Q: What does r²SCAN+rVV10 give for C₁₅H₁₂N₄O₄ (space group P1̄)?
A: The CBM effective mass is 5.40 mₑ.

Task: estimate the r²SCAN+rVV10 result for K₂AsBr₅ (space group I4mm).
Answer: effective mass of electrons in the (001) plane 0.52 mₑ and electron m* (∥ c) 0.83 mₑ